r²SCAN+U gives tetragonal Mn<sub>4</sub>SrO<sub>8</sub> [I4/m, #87] a unit-cell volume of 278.2 Å³, a number of formula units Z of 2 and a volume per atom of 10.70 Å³.
r²SCAN+rVV10 predicts that monoclinic AlZn<sub>2</sub>AgSe<sub>3</sub>S [Cm, #8] has a cell volume V of 359.7 Å³ and a number of atoms in the cell of 16.
GFN1-xTB (tight binding) predicts that 4H-silicon has a cell volume of 176.0 Å³, a number of atoms in the cell of 8 and a volume per atom of 22.00 Å³.
DFT-r2SCAN predicts that β-diniobium nitride has a unit cell volume (9 atoms) of 121.2 Å³.
SevenNet-l3i5 (machine-learned potential) predicts that CsCl-type uranium arsenide has a unit cell volume (Z = 1) of 43.29 Å³.
MEAM (force field) gives trigonal NiAl<sub>2</sub> [P-3m1, #164] a unit-cell volume of 42.20 Å³, a number of atoms in the cell of 3 and a volume per atom of 14.07 Å³.
r²SCAN+rVV10 predicts that triclinic Hf<sub>15</sub>Sc<sub>13</sub>N<sub>29</sub> [P1, #1] has a unit cell volume (Z = 1) of 656.6 Å³ and a volume per atom of 11.52 Å³.
DFT-r2SCAN predicts that monoclinic AlAu<sub>6</sub>Hf [C2/m, #12] has a unit cell volume of 277.9 Å³ and a number of formula units Z of 2.
SevenNet-0 (machine-learned potential) predicts that Hf3ZrW2N6 [R3] has a unit cell volume (hexagonal axes) of 404.0 Å³, a number of atoms in the cell of 36 and a volume per atom of 11.22 Å³.
DFT-r2SCAN gives orthorhombic GeSb<sub>2</sub>S<sub>2</sub>Te<sub>2</sub> [Imm2, #44] a cell volume V (14 atoms) of 402.6 Å³ and a volume per atom of 28.76 Å³.
r²SCAN+D3 predicts that CsBa2SnS4Cl [P21/c] has a cell volume (Z = 4) of 1109 Å³.
DFT-PBEsol predicts that CdZrO3 [Pm-3m] has a volume of the conventional unit cell of 68.42 Å³, a number of atoms in the cell of 5 and a volume per atom of 13.68 Å³.
PBE0 predicts that monoclinic Lu<sub>2</sub>BaF<sub>8</sub> [C2/m, #12] has a volume of the conventional unit cell (Z = 2) of 301.6 Å³.
r²SCAN+rVV10 gives rhombohedral Bi<sub>2</sub>GeTe<sub>4</sub> [R-3m, #166] a unit-cell volume (hexagonal axes, 21 atoms) of 682.3 Å³.
DFT-r2SCAN predicts that trigonal Cr<sub>5</sub>Ge [P-3m1, #164] has a unit cell volume (Z = 1) of 79.14 Å³.
DFT-r2SCAN predicts that monoclinic Al<sub>2</sub>Ga<sub>2</sub>AgCu<sub>3</sub>Te<sub>8</sub> [C2, #5] has a conventional cell volume (32 atoms) of 900.8 Å³.
DFT-r2SCAN gives monoclinic sodium sulfide [P2<sub>1</sub>/m, #11] a unit cell volume (Z = 6) of 380.3 Å³.
DFT-r2SCAN predicts that monoclinic ScSr<sub>2</sub>SbO<sub>6</sub> [P2<sub>1</sub>/c, #14] has a unit cell volume (Z = 2) of 260.6 Å³.
DFT-r2SCAN gives monoclinic PtCaP<sub>2</sub> [P2/m, #10] a volume of the unit cell (Z = 1) of 79.96 Å³ and a volume per atom of 19.99 Å³.
MACE-MPA-0 (machine-learned potential) predicts that tetragonal ordered Ba<sub>5</sub>In<sub>0.5</sub>Ga<sub>0.5</sub> [I4/mmm, #139] has a unit cell volume (24 atoms) of 1293 Å³.
DFT-PBEsol predicts that HgCdSTe [R3m] has a unit cell volume (hexagonal axes, 12 atoms) of 353.1 Å³.
DFT-PBEsol gives MgSnN2 [I-42d] a cell volume V of 223.3 Å³ and a number of formula units Z of 4.
DFT-PBE predicts that tetragonal Co<sub>3</sub>Fe [P4/mmm, #123] has a unit cell volume of 44.81 Å³, a number of atoms in the cell of 4 and a volume per atom of 11.20 Å³.
DFT-r2SCAN predicts that V4MnNiIrSn [P-3m1] has a unit-cell volume (Z = 4) of 451.8 Å³ and a volume per atom of 14.12 Å³.